DFT results

Compound, Space group, Functional, Result
ZrOTe, "P4/nmm, #129", PET-OMAD-S (machine-learned potential), unit cell volume 114.8 Å³; number of atoms in the cell 6
B3AsO6, "Cc, #9", r2SCAN, volume of the unit cell (Z = 4) 590.0 Å³
B27 TiSi, -, PBE, cell volume V (Z = 4) 119.3 Å³
Sr4HgPb2, "R-3m, #166", r2SCAN, conventional cell volume (hexagonal axes) 792.9 Å³; number of atoms in the cell 21
Ag, Fm-3m, PET-OMAD-S (machine-learned potential), unit cell volume (4 atoms) 66.41 Å³; volume per atom 16.60 Å³
HfZrTiN3, "Imm2, #44", PET-MAD-S 1.6 (machine-learned potential), cell volume 134.2 Å³; number of formula units Z 2
LiAcSbH, "P3m1, #156", HSE06, unit cell volume 83.64 Å³; number of formula units Z 1; volume per atom 20.91 Å³
Ti2MoSi, "P42/mmc, #131", PBEsol, unit cell volume 117.0 Å³; number of atoms in the cell 8
KSrAs, "P4/nmm, #129", PET-OMAD-S+D3(BJ) (machine-learned potential), unit-cell volume (Z = 2) 207.7 Å³
BaMoF6, R-3, PBEsol, "unit-cell volume (hexagonal axes, 24 atoms) 551.8 Å³"
Sc5PdAl4, "P4/mmm, #123", HSE12+SOC, volume of the conventional unit cell 188.7 Å³; number of formula units Z 1; volume per atom 18.87 Å³
Zr4CuAl2, "I4mm, #107", r2SCAN, volume of the unit cell 269.1 Å³; number of formula units Z 2; volume per atom 19.22 Å³